First-principles data

According to PBEsol, Zr2Sn in #139 has a ΔEf of -0.5 eV/atom.